Computed values

## Ca6Te5Se [C2/m], (10-1) surface, ending in Ca over Ca4Te5Se, from the bulk band edges
r2SCAN+rVV10 results
surface ionization energy: 4.74 eV

## K2MnF4 [I4/mmm], (001) surface, ending in F over K, from the bulk band edges
HSE06 results
surface ionization energy: 4.94 eV

## TlFe2S2 [Cmcm], (150) surface, ending in S over TlFe2, from the bulk band edges
r²SCAN results
surface ionization energy: 4.03 eV

## ScAl3C3 [P63/mmc], (10-10) surface, ending in Al2C (out of Al3C3) over AlC2 (out of Al3C3) and 2 Sc, from the bulk band edges
HSE06 results
surface ionization energy: 4.14 eV

## NbO(AsO4) [P4/n], (001) surface
r²SCAN results
surface ionization energy: 9.30 eV

## HfTiS4, sheet
r2SCAN+D3(BJ)-ATM results
ionization energy: 6.41 eV

## ordered Mg0.5Cd0.5Te (0 1 0) surface [Pmn21], MgTe termination above MgTe, from the bulk band edges
r2SCAN+rVV10 results
surface ionization energy: 5.84 eV

## HgInPSe (11-20) surface [R3m], 10.5-Å-thick slab
r²SCAN results
surface ionization energy: 5.55 eV

## RuWO5 (1 1 0) surface [Amm2], 4.0-Å-thick slab
TM results
remark: doubtful: a missing or small moment may come from starting with too little spin, or none
surface ionization energy: 6.76 eV

## 4H-zinc monosulfide (21-30) surface, ZnS termination above Zn2S2, from the bulk band edges
r²SCAN results
surface ionization energy: 6.34 eV
expt.: ZnS (phase not stated): surface ionisation energy 7.5 eV

## Ca4ZrN4 [P-1], (01-1) surface
r²SCAN results
surface ionization energy: 2.48 eV

## BaGe2F6 [C2/c], (110) surface, ending in half a plane of F over GeF, from the bulk band edges
r²SCAN results
surface ionization energy: 6.63 eV

## zinc-blende manganous oxide (1 0 0) surface
r2SCAN+U results
surface ionization energy: 4.50 eV

## RbLi2BiCl6 (11-20) surface [R-3], 9.9-Å-thick slab
EV93 results
remark: doubtful: the cell's symmetry or starting geometry may have kept it from a lower structure
surface ionization energy: 6.72 eV

## Bi2O2Te (bismuth oxytelluride) [I4/mmm], (1 0 1) face, half a plane of Te termination above O, from the bulk band edges
HSE06 results
surface ionization energy: 5.24 eV

## Rb2Gd4Cu4S9 (0 0 1) surface [C2/m], S termination above Gd, from the bulk band edges
r²SCAN results
surface ionization energy: 4.22 eV